Computed values

Task: estimate the PET-OMAD-S (machine-learned potential) result for Cd3Zn3S2Te3Se (No. 6).
Answer: conventional cell volume (Z = 1) 320.6 Å³ and volume per atom 26.72 Å³

Task: estimate the DFT (PBE) result for Ga4Bi3P (No. 215).
Answer: cell volume V 239.5 Å³, number of atoms in the cell 8 and volume per atom 29.94 Å³

Task: estimate the LAK result for YFe3 (No. 166).
Answer: cell volume (hexagonal axes) 617.0 Å³ and number of formula units Z 9

Q: What does DFT (r2SCAN) give for Zr2TiC2 (C2/m)?
A: The unit cell volume is 291.2 Å³, the number of atoms in the cell is 20 and the volume per atom is 14.56 Å³.

Q: What does DFT (r2SCAN) give for LuTiNO2 (No. 24)?
A: The conventional cell volume (Z = 4) is 224.8 Å³.

Task: estimate the optB88-vdW result for Ca3PClBr2 (No. 123).
Answer: unit cell volume (7 atoms) 195.5 Å³ and volume per atom 27.93 Å³

Q: What does WC give for h-MgO (P63/mmc)?
A: The unit-cell volume is 45.37 Å³ and the number of atoms in the cell is 4.

Q: What does DFT (PBE) give for La12AlGaAs2 (No. 139)?
A: The unit cell volume is 949.5 Å³ and the number of formula units Z is 2.

Task: estimate the WC result for AlLaAg2 (No. 166).
Answer: cell volume (hexagonal axes, Z = 3) 267.7 Å³

Q: What does DFT (PBEsol) give for MgBeZn2O4 (No. 121)?
A: The unit-cell volume is 165.9 Å³, the number of formula units Z is 2 and the volume per atom is 10.37 Å³.

Q: What does DFT (PBEsol) give for NaBaP (No. 189)?
A: The unit cell volume is 247.3 Å³ and the number of atoms in the cell is 9.

Q: What does DFT (r2SCAN) give for Ca6AuZn5 (No. 65)?
A: The unit cell volume is 580.3 Å³ and the number of atoms in the cell is 24.